DFT results

When NiPd8Al2 in Immm is calculated with DFT (r2SCAN), the volume of the unit cell (Z = 2) is 322.3 Å³.

We ran DFT (r2SCAN) on InGa3O6 in Cm and found that its volume of the unit cell is 227.8 Å³ and its number of formula units Z is 2.

We ran MACE-MPA-0 (machine-learned potential) on AlW4Mo2Ta in P4/mmm and found that its volume of the unit cell (Z = 1) is 128.1 Å³ and its volume per atom is 16.01 Å³.

We ran EAM (force field) on Ti2Zr in P6/mmm and found that its volume of the unit cell is 58.63 Å³, its number of formula units Z is 1 and its volume per atom is 19.54 Å³.

We ran SevenNet-0 (machine-learned potential) on CuCo5 in P-6m2 and found that its volume of the unit cell (Z = 1) is 65.97 Å³.

We ran DFT (PBEsol) on Al3AsSb2 in P3m1 and found that its volume of the unit cell is 162.8 Å³ and its number of atoms in the cell is 6.

We ran HISS on RuV2TiN2 in Imm2 and found that its volume of the unit cell is 126.2 Å³ and its number of formula units Z is 2.

When Mg3SiO in P4/mbm is calculated with hybrid DFT (HSE06), the volume of the unit cell (Z = 2) is 146.8 Å³ and the volume per atom is 14.68 Å³.

When ordered In0.5Al0.5Sb in P3m1 is calculated with DFT (PBEsol), the volume of the unit cell (12 atoms) is 381.3 Å³ and the volume per atom is 31.78 Å³.

When Fe2Mn in C2/m is calculated with MEAM (force field) (remark: doubtful), the volume of the unit cell (Z = 2) is 71.88 Å³.

We ran DFT (PBEsol) on SnSrAs in P4/nmm and found that its volume of the unit cell is 175.1 Å³ and its number of atoms in the cell is 6.

When CaSb2O4 in C2/m is calculated with DFT (PBEsol), the volume of the unit cell is 224.6 Å³, the number of atoms in the cell is 14 and the volume per atom is 16.04 Å³.

When AlB3N4 in P3m1 is calculated with GFN1-xTB (tight binding), the volume of the unit cell (8 atoms) is 57.90 Å³.

We ran GFN1-xTB (tight binding) on SiSn in P6_3mc and found that its volume of the unit cell is 329.7 Å³ and its number of formula units Z is 6.

We ran SevenNet-0 (machine-learned potential) on B2NAs in Cm (remark: doubtful: it relaxed to a cell whose proportions differ from the given one's by over 8%) and found that its volume of the unit cell (8 atoms) is 91.15 Å³.

When PbCoTi2 in F-43m is calculated with WC, the volume of the unit cell (Z = 4) is 257.1 Å³.

We ran r2SCAN+rVV10 on PbCuS3 in P2_1/m (remark: doubtful: the cell's symmetry or starting geometry may have kept it from a lower structure) and found that its volume of the unit cell (10 atoms) is 245.7 Å³.

When KZn2I5 in C2 is calculated with SevenNet-l3i5 (machine-learned potential), the volume of the unit cell is 713.7 Å³ and the number of atoms in the cell is 16.

We ran DFT (r2SCAN) on Zr2N2Po in C2/c and found that its volume of the unit cell (Z = 4) is 388.2 Å³.

When ferroelectric lithium tantalate in R3c is calculated with DFT (LDA), the volume of the unit cell (hexagonal axes, 30 atoms) is 304.7 Å³.

We ran PET-MAD-S 1.6 (machine-learned potential) on Cu3SbSe4 in R3m and found that its volume of the unit cell (hexagonal axes) is 542.5 Å³ and its number of formula units Z is 3.

When In2ZrN3 in Immm is calculated with DFT (PBE), the volume of the unit cell (12 atoms) is 162.3 Å³.

When GaBiPbTe4 in I-4m2 is calculated with DFT (PBEsol), the volume of the unit cell (14 atoms) is 466.8 Å³.

When Ga2MgGe in P4/mmm is calculated with hybrid DFT (HSE06), the volume of the unit cell (4 atoms) is 73.68 Å³ and the volume per atom is 18.42 Å³.

When gallium oxide (Ga2O3) in Ia-3 is calculated with DFT (r2SCAN), the volume of the unit cell (Z = 16) is 800.6 Å³.

When PtZnSn8 in C222 is calculated with PET-OMat-S (machine-learned potential), the volume of the unit cell is 512.1 Å³ and the number of atoms in the cell is 20.

When Zn7Au2Pt in P3m1 is calculated with DFT (r2SCAN), the volume of the unit cell is 165.7 Å³ and the number of atoms in the cell is 10.

When CaThPd6 in Fm-3m is calculated with DFT (r2SCAN), the volume of the unit cell is 564.5 Å³ and the number of formula units Z is 4.

When In4Fe in Im-3m is calculated with TPSS, the volume of the unit cell is 231.3 Å³ and the number of atoms in the cell is 10.

We ran PET-OMat-S (machine-learned potential) on GaCuZr6Ge in P-6 and found that its volume of the unit cell (9 atoms) is 181.7 Å³.

We ran DFT (r2SCAN) on ordered In0.25Ga0.75As in Amm2 and found that its volume of the unit cell is 386.5 Å³, its number of atoms in the cell is 16 and its volume per atom is 24.16 Å³.

When cubic potassium zinc fluoride is calculated with r2SCAN0, the volume of the unit cell (Z = 1) is 65.20 Å³ and the volume per atom is 13.04 Å³.